ZnO (zinc monoxide), molybdenum-for-zinc substitution / HSE / average phonon energy for electron capture in charge state +3: 80 meV / classical barrier for electron capture by multiphonon emission at a center of charge +3: 0.08 eV